Calculated properties

When WO2 [Pmna] is calculated with r²SCAN+U, by a search for non-collinear orders, the net moment with spins free to turn is 0.00 μB per formula unit.

When Fe3O4 (ferrosoferric oxide) [P21/m] is calculated with r²SCAN+U, by a search for non-collinear orders, the net moment with spins free to turn is 1.17 μB per formula unit.

We ran r²SCAN+U, by a search for non-collinear orders on Sr8Ti5Re3O24 [Pm-3m] and found that its net moment with spins free to turn is 0.00 μB per formula unit.